Ti2Co2RhIrAl2 (P-4m2) by r2SCAN → minimum cobalt–aluminum bond distance d<sub>min</sub> 2.59 Å, minimum rhodium–aluminum bond distance d<sub>min</sub> 2.59 Å, minimum titanium–cobalt bond distance d<sub>min</sub> 2.59 Å, minimum titanium–iridium bond distance d<sub>min</sub> 2.59 Å
Fe3Sn2S2 (R-3m) by r2SCAN → minimum iron–sulfur bond distance d<sub>min</sub> 2.25 Å, minimum iron–tin bond distance d<sub>min</sub> 2.75 Å
AgMn5Cl12 (C2/m) by r2SCAN+U+rVV10 → minimum silver–chlorine bond distance d<sub>min</sub> 2.47 Å, minimum manganese–chlorine bond distance d<sub>min</sub> 2.49 Å
CrZrF<sub>6</sub> (I4/mmm, #139) by r2SCAN+U → minimum zirconium–fluorine bond distance d<sub>min</sub> 1.99 Å, minimum chromium–fluorine bond distance d<sub>min</sub> 2.00 Å
Ca3Fe4V6O24 (P-1) by r2SCAN+U → minimum vanadium–oxygen bond distance d<sub>min</sub> 1.63 Å, minimum iron–oxygen bond distance d<sub>min</sub> 1.89 Å, minimum calcium–oxygen bond distance d<sub>min</sub> 2.22 Å
Cs<sub>3</sub>Gd<sub>2</sub>Cl<sub>9</sub> (P-3m1, #164) by r2SCAN+rVV10 → minimum gadolinium–chlorine bond distance d<sub>min</sub> 2.56 Å, minimum cesium–chlorine bond distance d<sub>min</sub> 3.69 Å
Y (Fmm2, #42) by r2SCAN → NN Y–Y separation 3.55 Å
FrCeAuSe<sub>3</sub> (Cmcm, #63) by r2SCAN+rVV10 → minimum gold–selenium bond distance d<sub>min</sub> 2.56 Å, minimum cerium–selenium bond distance d<sub>min</sub> 2.87 Å, minimum francium–selenium bond distance d<sub>min</sub> 3.66 Å
Ba<sub>8</sub>Ni<sub>6</sub>N<sub>7</sub> (C2/c, #15) by r2SCAN → minimum nickel–nitrogen bond distance d<sub>min</sub> 1.73 Å, minimum barium–nitrogen bond distance d<sub>min</sub> 2.68 Å
K5Eu3Cl12 (P-62m) by r2SCAN+rVV10 → minimum europium–chlorine bond distance d<sub>min</sub> 2.77 Å, minimum potassium–chlorine bond distance d<sub>min</sub> 3.06 Å
ordered Rb<sub>0.25</sub>K<sub>0.5</sub>Li<sub>0.25</sub>Cl (Cmcm, #63) by r2SCAN+rVV10 → minimum lithium–chlorine bond distance d<sub>min</sub> 2.32 Å, minimum potassium–chlorine bond distance d<sub>min</sub> 3.00 Å, minimum rubidium–chlorine bond distance d<sub>min</sub> 3.36 Å
Rb<sub>2</sub>H<sub>2</sub>P<sub>2</sub>O<sub>6</sub>·2H<sub>2</sub>O (P2<sub>1</sub>/c, #14) by r2SCAN → minimum hydrogen–oxygen bond distance d<sub>min</sub> 0.97 Å, minimum phosphorus–oxygen bond distance d<sub>min</sub> 1.50 Å, minimum rubidium–oxygen bond distance d<sub>min</sub> 2.93 Å